Os2Bi5O12 in C2/m by HSE => calculated direct gap Eg^dir 1.02 eV
Ni2In3 in P-3m1, (10-10) surface, ending in half a plane of In over NiIn by r²SCAN => E_vac − EF 4.35 eV
Cu2MnGeSe4 in Pmn21 by DFT-LDA => net spin moment 0.62 μB/atom
MoDyO4Cl in C2/m, manganese-for-molybdenum substitution (Mn_Mo) by r2SCAN with HSE06 band edges (remark: further charges may be stable) => unpaired-spin count for q = +1 0.00, unpaired-spin count for q = 0 1, unpaired-spin count for q = -1 2, unpaired-spin count for q = -2 3